Calculated properties

Calculations on barium tetrafluoroborate (No. 12) with r2SCAN yield a C44 of 25.5 GPa, a C55 of 17.9 GPa, a C66 of 4.1 GPa, a C15 of 15.6 GPa, a C25 of 5.2 GPa and a C35 of 7.0 GPa.
With r2SCAN, we obtain for H1 Na3 O8 S2 (No. 14) a C11 of 87.3 GPa, a C12 of 30.5 GPa, a C13 of 25.0 GPa, a C22 of 69.5 GPa, a C23 of 22.8 GPa and a C33 of 52.1 GPa.